Calculated properties

Crystal & Space group & Theory & Result \\
\hline
Pd2CuIn & Pmmn & r2SCAN meta-GGA & field gradient Vzz (Pd) -2.14 ×10²¹ V/m²; field gradient's asymmetry (Pd) 0.45; quadrupole coupling size (Pd) 34.2 MHz; highest NQR line (Pd) 9.89 MHz; field gradient Vzz (Cu) 1.09 ×10²¹ V/m²; field gradient's asymmetry (Cu) 0.00 \\
BaSnS$_2$ & Pnma, no. 62 & r²SCAN+rVV10 & field gradient Vzz (Ba) -6.29 ×10²¹ V/m²; field gradient's asymmetry (Ba) 0.68; quadrupole coupling size (Ba) 35.9 MHz; highest NQR line (Ba) 19.3 MHz; field gradient Vzz (Sn) -16.4 ×10²¹ V/m²; field gradient's asymmetry (Sn) 0.24 \\
Co$_2$B & I4/mcm, no. 140 & r2SCAN meta-GGA & field gradient Vzz (Co) 2.89 ×10²¹ V/m²; field gradient's asymmetry (Co) 0.51; quadrupole coupling size (Co) 29.4 MHz; highest NQR line (Co) 6.13 MHz; field gradient Vzz (B) 0.71 ×10²¹ V/m²; field gradient's asymmetry (B) 0.00 \\
BaPdZn$_2$ & R$\bar{3}$m, no. 166 & r2SCAN meta-GGA & field gradient Vzz (Ba) -10.9 ×10²¹ V/m²; field gradient's asymmetry (Ba) 0.00; quadrupole coupling size (Ba) 62.2 MHz; highest NQR line (Ba) 31.1 MHz; field gradient Vzz (Pd) 5.98 ×10²¹ V/m²; field gradient's asymmetry (Pd) 0.00 \\
K$_4$CuV$_5$O$_{15}$Cl & P4, no. 75 & r²SCAN+U & field gradient Vzz (K) -1.31 ×10²¹ V/m²; field gradient's asymmetry (K) 0.88; quadrupole coupling size (K) 1.91 MHz; highest NQR line (K) 1.07 MHz; field gradient Vzz (Cu) -21.4 ×10²¹ V/m²; field gradient's asymmetry (Cu) 0.00 \\
ordered Hf$_{0.5}$Ti$_{1.5}$Ni & Cmcm, no. 63 & r2SCAN meta-GGA & field gradient Vzz (Hf) 25.3 ×10²¹ V/m²; field gradient's asymmetry (Hf) 0.96; quadrupole coupling size (Hf) 2062 MHz; highest NQR line (Hf) 398 MHz; field gradient Vzz (Ni) 3.10 ×10²¹ V/m²; field gradient's asymmetry (Ni) 0.76 \\
LaPt10Bi & Pmmm & r2SCAN meta-GGA & field gradient Vzz (La) 13.2 ×10²¹ V/m²; field gradient's asymmetry (La) 0.09; quadrupole coupling size (La) 65.7 MHz; highest NQR line (La) 14.1 MHz; field gradient Vzz (Bi) 51.2 ×10²¹ V/m²; field gradient's asymmetry (Bi) 0.15 \\
Ca$_3$Mg$_2$Zn & Cmcm, no. 63 & r2SCAN meta-GGA & field gradient Vzz (Mg) -0.56 ×10²¹ V/m²; field gradient's asymmetry (Mg) 0.47; quadrupole coupling size (Mg) 2.71 MHz; highest NQR line (Mg) 0.783 MHz; field gradient Vzz (Zn) 1.86 ×10²¹ V/m²; field gradient's asymmetry (Zn) 0.18 \\
PdRh2Te6 & C2/m & r²SCAN+rVV10 & field gradient Vzz (Pd) 4.14 ×10²¹ V/m²; field gradient's asymmetry (Pd) 0.38; quadrupole coupling size (Pd) 66.0 MHz; highest NQR line (Pd) 19.3 MHz; field gradient Vzz (Rh) -2.33 ×10²¹ V/m²; field gradient's asymmetry (Rh) 0.55 \\
LaAg$_4$Zn & F$\bar{4}$3m, no. 216 & r2SCAN meta-GGA & field gradient Vzz (La) 0.00 ×10²¹ V/m²; field gradient Vzz (Ag) -9.56 ×10²¹ V/m²; field gradient's asymmetry (Ag) 0.00; field gradient Vzz (Zn) 0.00 ×10²¹ V/m² \\
Zr$_4$Co$_3$Ga$_{16}$ & P4/mmm, no. 123 & r2SCAN meta-GGA & field gradient Vzz (Zr) 3.09 ×10²¹ V/m²; field gradient's asymmetry (Zr) 0.02; quadrupole coupling size (Zr) 13.1 MHz; highest NQR line (Zr) 3.94 MHz \\
Ba$_2$CuMoO$_6$ & C2, no. 5 & r²SCAN+U & field gradient Vzz (Cu) -18.2 ×10²¹ V/m²; field gradient's asymmetry (Cu) 0.08; quadrupole coupling size (Cu) 96.7 MHz; highest NQR line (Cu) 48.4 MHz \\
Ba$_2$La$_2$Bi$_2$P & I4/mmm, no. 139 & r²SCAN+rVV10 & field gradient Vzz (Ba) -12.8 ×10²¹ V/m²; field gradient's asymmetry (Ba) 0.00; quadrupole coupling size (Ba) 73.2 MHz; highest NQR line (Ba) 36.6 MHz; field gradient Vzz (La) -29.1 ×10²¹ V/m²; field gradient's asymmetry (La) 0.27 \\
BiCrSnO$_6$ & P4$_2$nm, no. 102 & r²SCAN+U & field gradient Vzz (Bi) 13.2 ×10²¹ V/m²; field gradient's asymmetry (Bi) 0.89; quadrupole coupling size (Bi) 134 MHz; highest NQR line (Bi) 20.9 MHz; field gradient Vzz (Cr) 1.25 ×10²¹ V/m²; field gradient's asymmetry (Cr) 0.42 \\
Fe$_{15}$Rh & Pm$\bar{3}$m, no. 221 & r2SCAN meta-GGA & field gradient Vzz (Rh) 0.00 ×10²¹ V/m² \\
Co$_5$Si & C2/m, no. 12 & r2SCAN meta-GGA & field gradient Vzz (Si) 1.37 ×10²¹ V/m²; field gradient's asymmetry (Si) 0.20 \\
Cs4TeClF & P21/m & r²SCAN+rVV10 & field gradient Vzz (Te) -2.84 ×10²¹ V/m²; field gradient's asymmetry (Te) 0.93; field gradient Vzz (Cl) -1.58 ×10²¹ V/m²; field gradient's asymmetry (Cl) 0.08; quadrupole coupling size (Cl) 3.12 MHz; highest NQR line (Cl) 1.56 MHz \\
Ba(ClO3)2 & Fdd2 & r2SCAN meta-GGA & field gradient Vzz (Ba) -3.05 ×10²¹ V/m²; field gradient's asymmetry (Ba) 0.38; quadrupole coupling size (Ba) 17.4 MHz; highest NQR line (Ba) 8.91 MHz; field gradient Vzz (Cl) -28.8 ×10²¹ V/m²; field gradient's asymmetry (Cl) 0.03 \\
YFePoO$_6$ & P$\bar{3}$1c, no. 163 & r²SCAN+U & field gradient Vzz (Y) -1.51 ×10²¹ V/m²; field gradient's asymmetry (Y) 0.00; field gradient Vzz (Fe) 1.82 ×10²¹ V/m²; field gradient's asymmetry (Fe) 0.00; field gradient Vzz (Po) 6.81 ×10²¹ V/m²; field gradient's asymmetry (Po) 0.00 \\
Sc$_2$CSb & P6$_3$/mmc, no. 194 & r2SCAN meta-GGA & field gradient Vzz (Sc) 1.20 ×10²¹ V/m²; field gradient's asymmetry (Sc) 0.00; quadrupole coupling size (Sc) 6.39 MHz; highest NQR line (Sc) 1.37 MHz; field gradient Vzz (C) 0.41 ×10²¹ V/m²; field gradient's asymmetry (C) 0.00 \\
DyCdGa & P$\bar{6}$2m, no. 189 & r2SCAN meta-GGA & field gradient Vzz (Cd) -3.30 ×10²¹ V/m²; field gradient's asymmetry (Cd) 0.76 \\
NbPt$_6$Al & P4/mmm, no. 123 & r2SCAN meta-GGA & field gradient Vzz (Nb) 1.49 ×10²¹ V/m²; field gradient's asymmetry (Nb) 0.00; quadrupole coupling size (Nb) 11.5 MHz; highest NQR line (Nb) 1.92 MHz; field gradient Vzz (Al) 0.10 ×10²¹ V/m²; field gradient's asymmetry (Al) 0.00 \\
SrRh$_2$Ga$_2$ & Fddd, no. 70 & r2SCAN meta-GGA & field gradient Vzz (Sr) -6.90 ×10²¹ V/m²; field gradient's asymmetry (Sr) 0.84; quadrupole coupling size (Sr) 50.9 MHz; highest NQR line (Sr) 7.98 MHz; field gradient Vzz (Rh) 9.18 ×10²¹ V/m² \\
Pb2ZrTiO6 & I4mm & r2SCAN meta-GGA & field gradient Vzz (Pb) -4.51 ×10²¹ V/m²; field gradient's asymmetry (Pb) 0.58; field gradient Vzz (Zr) 3.79 ×10²¹ V/m²; field gradient's asymmetry (Zr) 0.00; quadrupole coupling size (Zr) 16.1 MHz; highest NQR line (Zr) 4.83 MHz \\
Pd2Cu2Ag7 & C2/m & r2SCAN meta-GGA & field gradient Vzz (Pd) -2.07 ×10²¹ V/m²; field gradient's asymmetry (Pd) 0.48; quadrupole coupling size (Pd) 33.1 MHz; highest NQR line (Pd) 9.54 MHz; field gradient Vzz (Cu) -1.92 ×10²¹ V/m²; field gradient's asymmetry (Cu) 0.54 \\
MgRh2Pt8 & C2/m & r2SCAN meta-GGA & field gradient Vzz (Mg) -0.15 ×10²¹ V/m²; field gradient's asymmetry (Mg) 0.87; quadrupole coupling size (Mg) 0.715 MHz; highest NQR line (Mg) 0.193 MHz \\
YZrCu2 & P4/mmm & r2SCAN meta-GGA & field gradient Vzz (Cu) -0.31 ×10²¹ V/m²; field gradient's asymmetry (Cu) 0.00; quadrupole coupling size (Cu) 1.65 MHz; highest NQR line (Cu) 0.824 MHz \\
Ta$_2$RhSe$_6$ & C2/m, no. 12 & r²SCAN+rVV10 & field gradient Vzz (Rh) 4.23 ×10²¹ V/m²; field gradient's asymmetry (Rh) 0.62; field gradient Vzz (Ta) -17.9 ×10²¹ V/m²; field gradient's asymmetry (Ta) 0.46; quadrupole coupling size (Ta) 1373 MHz; highest NQR line (Ta) 288 MHz \\
La2Rh6P & Fm-3m & r2SCAN meta-GGA & field gradient Vzz (La) 0.00 ×10²¹ V/m²; field gradient Vzz (Rh) -3.40 ×10²¹ V/m²; field gradient's asymmetry (Rh) 0.00; field gradient Vzz (P) 0.00 ×10²¹ V/m² \\
LiFeGaF$_6$ & P4$_2$nm, no. 102 & r²SCAN+U & field gradient Vzz (Ga) 2.24 ×10²¹ V/m²; field gradient's asymmetry (Ga) 0.35; quadrupole coupling size (Ga) 9.25 MHz; highest NQR line (Ga) 4.72 MHz \\
Sr$_2$GeS$_8$O$_{28}$ & P2$_1$/c, no. 14 & r2SCAN meta-GGA & field gradient Vzz (Sr) 3.43 ×10²¹ V/m²; field gradient's asymmetry (Sr) 0.82; quadrupole coupling size (Sr) 25.3 MHz; highest NQR line (Sr) 3.97 MHz; field gradient Vzz (Ge) 3.58 ×10²¹ V/m²; field gradient's asymmetry (Ge) 0.70 \\
MnWO₄ (manganese tungstate) & C2/c, monoclinic & r²SCAN+U & field gradient Vzz (Mn) 10.8 ×10²¹ V/m²; field gradient's asymmetry (Mn) 0.63; quadrupole coupling size (Mn) 86.1 MHz; highest NQR line (Mn) 24.2 MHz; field gradient Vzz (W) 21.6 ×10²¹ V/m²; field gradient's asymmetry (W) 0.85 \\